Simulation summary

formula & symmetry & system & theory & remark & result \\
\hline
Al$_{1.25}$Y$_{0.75}$O$_{3}$ & R-3c & random solid solution & DFT-r2SCAN & The cell didn't keep the structure that is given, since its atoms moved up to 1.3 Å from their sites, so its values are those of a distorted form & mean Al–O bond distance in the given structure 2.07 Å; mean Y–O bond distance in the given structure 2.40 Å \\
V$_{0.625}$Sn$_{0.375}$O$_{2}$ & Cmmm & random solid solution & r2SCAN+U & The cell didn't keep the structure that is given, since the atoms of one kind of site moved 0.21 Å together, so its values are those of a distorted form & mean V–O bond distance in the given structure 1.95 Å; mean Sn–O bond distance in the given structure 2.04 Å \\